Simulation summary

Task: estimate the PBEsol result for monoclinic Ta-Nb-W compound Ta2NbW8 (C2/m) (at 6 GPa).
Answer: density of states N(E) averaged over approximately EF ± 0.4 eV 0.413 states/eV per atom

Q: What does r2SCAN give for the Cd 3d core level of rhombohedral ordered Mg0.5Cd0.5Te (R3m) (reference: cadmium, in space group 194)?
A: The EB referred to the valence-band maximum (VBM) is 404.48 eV, the ΔBE is -0.72 eV, the initial-state shift is -1.61 eV and the screening contribution to ΔEB is 0.90 eV.

Q: What does r2SCAN+rVV10 give for the (001) surface plane of triclinic CuP15 (copper phosphide) (P-1) (outermost layer P, subsurface 2 P)?
A: The specific surface energy is 0.21 J m⁻².

Q: What does r2SCAN+rVV10 give for a-HfO2–SiO2–Al2O3–MgO (57.1 mol% HfO2, 25.4 mol% SiO2, 5.8 mol% Al2O3, 11.6 mol% MgO) (remark: a learned potential made the glass)?
A: The high-frequency dielectric constant is 3.52 and the static dielectric constant is 13.1.

Q: What does r2SCAN give for tetragonal BaIr2Ge2 (barium iridium germanide) (I4/mmm)?
A: The number of 5p electrons per barium atom in filled states is 6.0, the barycentre of the filled part of the Ba 5p band referenced to the Fermi energy is -13.83 eV, the number of 5d electrons per iridium atom in filled states is 8.1, the barycentre of the filled part of the Ir 5d band referenced to the Fermi energy is -3.11 eV, the number of 4s electrons per germanium atom in filled states is 1.6 and the barycentre of the filled part of the Ge 4s band referenced to the Fermi energy is -9.10 eV.

Task: estimate the r2SCAN result for trigonal K3CdZn2F9 (potassium cadmium zinc fluoride) (P-3m1).
Answer: electric field gradient Vzz at Cd -1.60 ×10²¹ V/m², Cd-site field-gradient asymmetry parameter 0.00, electric field gradient Vzz at Zn 0.22 ×10²¹ V/m², Zn-site field-gradient asymmetry parameter 0.00, modulus of the zinc nuclear quadrupole coupling e²Qq/h 0.663 MHz and highest NQR transition frequency for Zn 0.199 MHz

Q: What does MACE-MPA-0 (machine-learned potential) give for TiTa2Ru5Al2 (P4/mmm)?
A: The min. optical phonon freq. at Γ (imag. as negative) is 54.67 1/cm.

Task: estimate the r2SCAN result for Y3IrAl3SnSi (P-6).
Answer: product of resistivity and electron mean free path along the least favourable axis 39.0 ×10⁻¹⁶ Ω m²

Q: What does EAM (force field) give for trigonal Zr-Pd-Cu-Al compound Zr2PdCu3Al2 (P3m1)?
A: The min. optical phonon freq. at Γ (imag. as negative) is 80.00 1/cm.

Q: What does r2SCAN with spin–orbit coupling give for Cu2ZnSnSe2S2 (Fmm2) (remark: The undoped crystal's own electrons and holes change the coefficient by 10 μV/K or more up to 10¹⁸ per cm³ at 300 K, up to 10¹⁹ at 600 K and up to 10²⁰ at 900 K, and the second set's often at heavier doping and lower temperature too. Those values, of which some even have their sign reversed, hang on the gap, and on giving electrons and holes the same relaxation time. r2SCAN usually makes a gap too narrow. HSE06 gives these bands a gap of 0.82 eV)?
A: The Seebeck coefficient Sc of the undoped material at 300 K is -201 μV/K, the Seebeck coefficient Sc of the undoped material at 600 K is -106 μV/K and the Seebeck coefficient Sc of the undoped material at 900 K is -72 μV/K.

Q: What does HSE06 give for trigonal holmium(III) oxide (P-3m1) (remark: 4f levels left out)?
A: The computed smallest direct band-gap energy Eg,dir is 5.93 eV.
Measurements on Ho2O3 (Ia-3) find a band gap of 5.42 eV.

Q: What does r2SCAN+U give for rhombohedral GdCrF6 (gadolinium chromium fluoride) (R-3)?
A: The maximum local moment m_max is 6.84 μB, the saturation magnetisation μ_0M_s is 0.38 T and the E(lowest non-FM order) − E(FM) is -2 meV per magnetic atom.

Q: What does r2SCAN+rVV10 give for a-ZrO2–Ta2O5–Nb2O5–GeO2 (48.3 mol% ZrO2, 19.3 mol% Ta2O5, 18.6 mol% Nb2O5, 13.8 mol% GeO2) (remark: a learned potential made the glass)?
A: The mass density (ρ) is 5.723 g/cc, the Young's modulus is 99.376 GPa, the average cation coordination is 5.786, the mean bond length is 2.015 angstrom and the energy of formation ΔEf is -3.058 eV atom⁻¹.

Task: estimate the r2SCAN result for monoclinic La-Rh-Pt compound La6Rh3Pt (P21/m).
Answer: N(EF) including spin-orbit coupling 0.73 per eV per atom and cohesive energy including spin-orbit coupling 5.17 eV atom⁻¹

Task: estimate the r2SCAN result for Cs2Pd(NO3)4 (P21/c).
Answer: distance to the convex hull 0.0 meV per atom, cohesive energy of the solid 3.82 eV atom⁻¹ and calculated density 3.10 g/cc

Task: estimate the PBEsol result for tetragonal Hf-Re-Rh compound Hf2ReRh (P4/mmm) (on the lattice of Hf2MnRh).
Answer: second-order elastic constant C13 189.7 GPa, second-order elastic constant C33 425.7 GPa, second-order elastic constant C44 101.9 GPa, Poisson's ratio (Voigt–Reuss–Hill average) 0.323, longitudinal sound speed in the polycrystalline material 5.002 km s⁻¹ and transverse wave speed cT in a polycrystalline solid 2.558 km s⁻¹